{"compound": "KCs4H5", "space_group": "R-3m, #166", "method": "PBEsol", "unit cell volume (hexagonal axes) [Å³]": 862.2, "number of formula units Z": 3}
{"compound": "V16ON", "space_group": "Cmmm, #65", "method": "PBEsol", "conventional cell volume (Z = 2) [Å³]": 436.3}
{"compound": "barium stannate", "space_group": "P6_3/mmc, #194", "method": "PET-OMat-S (machine-learned potential)", "cell volume V [Å³]": 170.8, "number of formula units Z": 2, "volume per atom [Å³]": 17.08}
{"compound": "SnInTi6", "space_group": "P-6m2, #187", "method": "r2SCAN+SOC", "unit-cell volume (8 atoms) [Å³]": 143.1}
{"compound": "MgBaPF", "space_group": "P4/nmm, #129", "method": "HSE06", "unit cell volume [Å³]": 177.4, "number of atoms in the cell": 8, "volume per atom [Å³]": 22.17}
{"compound": "antimony triselenide", "space_group": "P-3m1, #164", "method": "rev-vdW-DF2", "unit cell volume [Å³]": 139.0, "number of formula units Z": 1, "volume per atom [Å³]": 27.80}
{"compound": "copper(II) selenide", "space_group": "R3m, #160", "method": "r2SCAN", "unit cell volume (hexagonal axes) [Å³]": 362.8, "number of atoms in the cell": 18, "volume per atom [Å³]": 20.16}
{"compound": "CuYBaO3", "space_group": "C2/c, #15", "method": "r2SCAN", "cell volume [Å³]": 862.6, "number of atoms in the cell": 48}
{"compound": "InZnPS", "space_group": "R3m, #160", "method": "SevenNet-l3i5 (machine-learned potential)", "cell volume (hexagonal axes, 12 atoms) [Å³]": 286.9}
{"compound": "alpha-BeCl2", "space_group": "Ibam", "method": "SCAN", "volume of the unit cell (12 atoms) [Å³]": 274.3}
{"compound": "tungsten pentachloride", "space_group": "C2/c, #15", "method": "r2SCAN+U+rVV10", "volume of the conventional unit cell (Z = 4) [Å³]": 595.0, "volume per atom [Å³]": 24.79}
{"compound": "In3Cu", "space_group": "R-3m, #166", "method": "SevenNet-l3i5 (machine-learned potential)", "volume of the conventional unit cell (hexagonal axes, Z = 3) [Å³]": 273.4}